First-principles data

Task: estimate the r2SCAN+U result for BaCuFeF$_{7}$ (C2, monoclinic).
Answer: first-neighbor distance r(Cu–F) 1.84 Å, first-neighbor distance r(Fe–F) 1.88 Å and first-neighbor distance r(Ba–F) 2.68 Å

Q: What does r2SCAN+rVV10 give for LaAgTe$_{2}$ (P$\bar{4}$2$_{1}$m, tetragonal)?
A: The first-neighbor distance r(Ag–Te) is 2.95 Å and the first-neighbor distance r(La–Te) is 3.12 Å.